DFT results

compound, space group, system, functional, remark, result
InOCl on MoSi2N4, -, -, r2SCAN+rVV10, -, binding energy E_b 13.2 meV Å⁻²; interface spacing 3.27 angstrom; dipole-induced potential step at the interface 0.0190 eV
orthorhombic AlBN2, #31, under biaxial strain of +3% in the (100) plane, HSE06+BSE, -, binding energy E_bind of the lowest momentum-direct exciton 0.386 eV; BSE refractive index at 589 nm 2.247
hexagonal Mg2Mo3O8, #186, O self-interstitial (O_i), r2SCAN with HSE06 band edges, further charges may be stable, number of unpaired spins in charge state 0 0.00; number of unpaired spins in charge state -1 1; number of unpaired spins in charge state -2 0.00
"amorphous Zr–Al–B (50 at.% Zr, 19 at.% Al and 31 at.% B)", -, -, r2SCAN, a learned potential made the glass; this method failed its lab check, sum of electronic and vibrational thermal conductivities at 300 K 3.81 W/m·K; κ_e at 300 K 3.30 W/m·K; phonon contribution to the thermal conductivity at 300 K 0.52 W/m·K